DFT results

1. orthorhombic BaSnZnSb2 in Cmc2_1: DFT (LDA) unit-cell volume 589.3 Å³, number of atoms in the cell 20, volume per atom 29.47 Å³